Formula & Space group & Method & Opposite-spin valence band edge below the VBM [eV] & Absolute difference between majority- and minority-spin CBM energies [eV] \\
\hline
KSrMnBr5 & C2/c & r²SCAN+U+rVV10 & 0.30 & 0.32 \\